Calculated properties

formula	symmetry	case	theory	result
SiSe₂	P2₁/c	calculated at 600 K	r²SCAN+rVV10	median speed (heat carriers along the worst direction) 1.0 km/s; median lifetime (heat carriers along the worst direction) 8.8 ps
InGaS₂	I4/mcm	calculated at 300 K	r2SCAN	median speed (heat carriers along the best direction) 3.1 km/s; median lifetime (heat carriers along the best direction) 2.0 ps